Simulation summary

* Sr₂Mg₃O₅ (space group #71): GGA-PBEsol lowest optical phonon frequency at Γ (imaginary shown as negative) -102.5 1/cm, average high-frequency dielectric constant 3.810, zero-frequency electronic refractive index (directional average) 1.952
* Sc₆SnGe₂Se₃ (space group #12): r²SCAN avg. Bader vol. (Sc) 11.7 Å3, avg. Bader vol. (Sn) 35.0 Å3, avg. Bader vol. (Ge) 31.2 Å3, avg. Bader vol. (Se) 30.6 Å3
* Sr₂Ca₂Bi₂O (space group #139): r²SCAN + spin-orbit coupling (remark: The undoped crystal's own electrons and holes change the coefficient by 10 μV/K or more up to 10¹⁸ per cm³ at 900 K, and the second set's often at heavier doping and lower temperature too. Those values hang on the gap, and on giving electrons and holes the same relaxation time. r2SCAN usually makes a gap too narrow. HSE06 gives these bands a gap of 0.75 eV) intrinsic σ/τ along the a axis at room temperature 1.2e-05 ×10¹⁸ per Ω m s, intrinsic σ/τ along the a axis at 600 K 0.012 ×10¹⁸ per Ω m s, intrinsic σ/τ along the a axis at 900 K 0.16 ×10¹⁸ per Ω m s, intrinsic c-axis conductivity normalised by the relaxation time τ at room temperature 1.5e-06 ×10¹⁸ per Ω m s, intrinsic c-axis conductivity normalised by the relaxation time τ at 600 K 0.0019 ×10¹⁸ per Ω m s, intrinsic c-axis conductivity normalised by the relaxation time τ at 900 K 0.028 ×10¹⁸ per Ω m s
* Sr₅Ge₂Sb (space group #140): r²SCAN number of interstitial electrons per formula unit 0.35
* CaCoFeGe₂ (space group #119): GGA-PBEsol near-Fermi-level density of states (DOS, window half-width ≈ 0.2 eV) 0.685 states/eV per atom, spin polarization P close to the Fermi level -20.22 %, largest single-site spin moment (m_max) 0.348 μB
* C₁₈H₁₄N₄O₆Zn (space group #2): r²SCAN+rVV10 Zn 3d orbital occupancy per atom 10, occupied Zn 3d band centre relative to the VBM -4.69 eV, C 2p orbital occupancy per atom 2.6, occupied C 2p band centre relative to the VBM -5.50 eV, O 2p orbital occupancy per atom 4.7, occupied O 2p band centre relative to the VBM -4.17 eV
* YScInAl (space group #99): SevenNet-0 (machine-learned potential) lowest optical phonon frequency at Γ (imaginary shown as negative) 80.01 1/cm
* BaSrCa₂Se₄ (space group #10): r²SCAN+rVV10 band-gap shift per unit pressure -47.0 meV/GPa, computed V(dE_g/dV) 2.26 eV, computed hydrostatic deformation potential of the lowest direct gap (dE/d ln V) 2.23 eV, bulk modulus −V(∂P/∂V) 48.0 GPa